r2SCAN + spin-orbit coupling run on Sc4Co3Au (space group P4/mmm) finished: spin magnetisation = 0.18 T
r2SCAN + spin-orbit coupling run on CoGa2Ir2Mn2V (space group P-4m2) finished: spin magnetisation = 0.54 T
r2SCAN + spin-orbit coupling run on MnO7TeV2 (space group P-1) finished: spin magnetisation = 0.56 T
r2SCAN + spin-orbit coupling run on Ga2Ni9V (space group P4/mmm) finished: spin magnetisation = 0.08 T
r2SCAN + spin-orbit coupling run on FeRh9Zn2 (space group P4/mmm) finished: spin magnetisation = 0.33 T
r2SCAN + spin-orbit coupling run on Co8Fe2Ni (space group C2/m) finished: spin magnetisation = 2.02 T
r2SCAN + spin-orbit coupling run on F6NaTiV (space group C2/c) finished: spin magnetisation = 0.20 T
r2SCAN + spin-orbit coupling run on Ni2Pt (space group C2/m) finished: spin magnetisation = 0.62 T
r2SCAN + spin-orbit coupling run on Co2GePt2Si (space group P4mm) finished: spin magnetisation = 0.26 T
r2SCAN + spin-orbit coupling run on Se4V2Zn (space group I41/amd) finished: spin magnetisation = 0.32 T
r2SCAN + spin-orbit coupling run on Co6YZn6 (space group Immm) finished: spin magnetisation = 0.58 T
r2SCAN + spin-orbit coupling run on L10 PdPt (space group P4/mmm) finished: spin magnetisation = 0.27 T
r2SCAN + spin-orbit coupling run on Nb3WFe8 (space group P3m1) finished: spin magnetisation = 1.35 T
r2SCAN + spin-orbit coupling run on NbNi14Ti (space group P4/mmm) finished: spin magnetisation = 0.36 T
r2SCAN + spin-orbit coupling run on Fe3Ir4 (space group I4/mmm) finished: spin magnetisation = 0.36 T
r2SCAN + spin-orbit coupling run on La2HfFe9 (space group R-3m) finished: spin magnetisation = 1.25 T
r2SCAN + spin-orbit coupling run on Fe3Co3Ni2 (space group Immm) finished: spin magnetisation = 2.03 T
r2SCAN + spin-orbit coupling run on F5GeV (space group C2/c) finished: spin magnetisation = 0.24 T
r2SCAN + spin-orbit coupling run on AlNi12Sn3 (space group P4/mmm) finished: spin magnetisation = 0.08 T
r2SCAN + spin-orbit coupling run on Cu2NiPd5 (space group Pbam) finished: spin magnetisation = 0.21 T
r2SCAN + spin-orbit coupling run on CaMnO8P2 (space group P-3) finished: spin magnetisation = 0.26 T
r2SCAN + spin-orbit coupling run on CuNi3 (space group Pmmn) finished: spin magnetisation = 0.51 T
r2SCAN + spin-orbit coupling run on CrIn2O6Zn (space group P1) finished: spin magnetisation = 0.21 T
r2SCAN + spin-orbit coupling run on CoFeZr2 (space group P4/mmm) finished: spin magnetisation = 0.23 T